Simulation summary

Within DFT-r2SCAN, IrZrP in P$\bar{6}$2m is found to have an energy above hull (E$_{hull}$) of 72 meV/atom, a cohesion energy of 6.59 eV per atom, a N(E$_F$) of 0.78 per eV per atom, a γ$_{bare}$ of 5.52 mJ/(mol K²), a D$_{calc}$ of 11.25 g/cm^3 and a formation enthalpy with spin-orbit coupling of -1.176 eV per atom.
Within PET-MAD, anharmonic (SCPH), at 300 K, on a structure that the potential relaxed and DFT didn't, AuCu$_9$Ca$_2$ in Immm (temperature: 300) is found to have a volume at 300 K from SCPH with a machine-learned potential of 15.57 Å3/atom and a S$_{vib}$ (300 K, SCPH, MLIP) of 422 J/(mol K).
Within r2SCAN+rVV10, Ca4Ru in Ibam is found to have an energy above hull (E$_{hull}$) of 100 meV/atom, a cohesion energy of 3.01 eV per atom, a N(E$_F$) of 0.79 per eV per atom, a γ$_{bare}$ of 9.30 mJ/(mol K²) and a D$_{calc}$ of 2.59 g/cm^3.
Within DFT-r2SCAN, Pt$_{12}$Ni$_3$Cr in P4/mmm is found to have an energy above hull (E$_{hull}$) of 9 meV/atom, a cohesion energy of 5.50 eV per atom, a N(E$_F$) of 1.29 per eV per atom, a γ$_{bare}$ of 48.6 mJ/(mol K²), a D$_{calc}$ of 18.5 g/cm^3 and a formation enthalpy with spin-orbit coupling of -0.144 eV per atom.